DFT results

Within DFT-r2SCAN, interstitial Mg in weberite-type La3TaO7 [Cmcm] is found to have a voltage for inserting one magnesium atom of -0.64 V, a volume change on inserting one Mg atom of 8.0 Å³ and a Δμ_tot of the cell upon incorporation of a single Mg atom of 2 μ_B.